Simulation summary

Compound & Space group & Theory & Result \\
\hline
SnCuO$_{2}$ & Imma, No. 74 & rev-vdW-DF2 & volume of the unit cell 274.3 Å³; number of atoms in the cell 16; volume per atom 17.14 Å³ \\
LiBe$_{2}$H$_{3}$(BH$_{4}$)$_{2}$ & I$\bar{4}$, No. 82 & r2SCAN meta-GGA & volume of the unit cell (Z = 4) 572.2 Å³ \\
In$_{3}$AlNSb$_{3}$ & P3m1, No. 156 & r2SCAN meta-GGA & volume of the unit cell 227.8 Å³; number of formula units Z 1 \\
Sc$_{3}$GaN & Pm$\bar{3}$m, No. 221 & DFT-LDA & volume of the unit cell 78.96 Å³; number of atoms in the cell 5 \\
orthorhombic palladium disulfide & Pbca, No. 61 & DFT (PBEsol) & volume of the unit cell (12 atoms) 226.4 Å³; volume per atom 18.87 Å³ \\
Al$_{4}$In$_{2}$WO$_{12}$ & P1, No. 1 & r2SCAN meta-GGA & volume of the unit cell 197.3 Å³; number of formula units Z 1 \\
MgSb$_{2}$O$_{5}$ & Cmcm, No. 63 & DFT (PBEsol) & volume of the unit cell 448.5 Å³; number of formula units Z 4 \\
tungsten & - & LAK & volume of the unit cell (2 atoms) 32.30 Å³ \\
Rb$_{4}$CrBr$_{6}$ & P4/mnc, No. 128 & r²SCAN+U+rVV10 & volume of the unit cell 746.2 Å³; number of atoms in the cell 22 \\
Ba$_{2}$Ti$_{5}$O$_{9}$ & Pmm2, No. 25 & r²SCAN+U & volume of the unit cell 198.9 Å³; number of formula units Z 1 \\
Ge$_{3}$Si$_{2}$C & P3m1, No. 156 & MACE-MPA-0 (machine-learned potential) & volume of the unit cell 221.3 Å³; number of atoms in the cell 12 \\
HfAsS & P4/nmm, No. 129 & r2SCAN meta-GGA & volume of the unit cell 107.8 Å³; number of formula units Z 2 \\
Sr$_{2}$AsCl & R$\bar{3}$m, No. 166 & r2SCAN meta-GGA & volume of the unit cell (hexagonal axes) 375.5 Å³; number of atoms in the cell 12; volume per atom 31.29 Å³ \\
MgCdGe$_{2}$P$_{4}$ & I$\bar{4}$, No. 82 & DFT (PBEsol) & volume of the unit cell 352.2 Å³; number of atoms in the cell 16 \\
CsRbLi$_{4}$As$_{2}$ & Pmm2, No. 25 & rVV10+SOC & volume of the unit cell 209.3 Å³; number of formula units Z 1 \\
CoPS & Pca21 & HSE06 hybrid DFT & volume of the unit cell 155.6 Å³; number of formula units Z 4; volume per atom 12.97 Å³ \\
Y2Mg2Ge3 & C2/m & r2SCAN meta-GGA & volume of the unit cell 643.7 Å³; number of atoms in the cell 28 \\
B1 silver(I) fluoride & - & r2SCAN meta-GGA & volume of the unit cell (8 atoms) 119.4 Å³; volume per atom 14.92 Å³ \\
Sr$_{2}$CaIn$_{3}$Bi$_{6}$ & C2/m, No. 12 & HISS+SOC & volume of the unit cell 745.2 Å³; number of atoms in the cell 24 \\
Zr$_{3}$SiO$_{8}$ & C2/m, No. 12 & DFT (PBE) & volume of the unit cell (Z = 2) 280.7 Å³; volume per atom 11.70 Å³ \\
NaLiAg$_{2}$O$_{2}$ & Ibam, No. 72 & r2SCAN meta-GGA & volume of the unit cell 326.9 Å³; number of formula units Z 4 \\
YPd$_{6}$Sn & Fm$\bar{3}$m, No. 225 & r2SCAN meta-GGA & volume of the unit cell 530.2 Å³; number of atoms in the cell 32 \\
GeSSe & Pccm, No. 49 & rVV10 & volume of the unit cell 332.3 Å³; number of atoms in the cell 12 \\
CoPtSi & Pnma, No. 62 & r2SCAN meta-GGA & volume of the unit cell 153.1 Å³; number of formula units Z 4 \\
ScPt$_{5}$Si & P4/mmm, No. 123 & PET-MAD-S 1.6 (machine-learned potential) & volume of the unit cell (7 atoms) 109.8 Å³ \\
tin carbide & P6$_{3}$mc, No. 186 & DFT (PBE) & volume of the unit cell 131.5 Å³; number of formula units Z 4 \\
RbMn(OH)$_{4}$ & P$\bar{1}$, No. 2 & r²SCAN+rVV10 & volume of the unit cell (10 atoms) 103.2 Å³ \\
Sr$_{4}$MnPdO$_{8}$ & Cmmm, No. 65 & r2SCAN meta-GGA & volume of the unit cell 372.1 Å³; number of formula units Z 2 \\
BaBe2Si2O7 & Pmn21 & r2SCAN meta-GGA & volume of the unit cell 267.8 Å³; number of formula units Z 2 \\
LiSi2N3 & Pbcn & r2SCAN meta-GGA & volume of the unit cell 234.2 Å³; number of atoms in the cell 24 \\
SbTaBr$_{8}$ & P2/m, No. 10 & PBE+D3(BJ) & volume of the unit cell 314.0 Å³; number of atoms in the cell 10; volume per atom 31.40 Å³ \\
GaB3N2P2 & P3m1 & GFN1-xTB (tight binding) & volume of the unit cell (Z = 1) 85.29 Å³; volume per atom 10.66 Å³ \\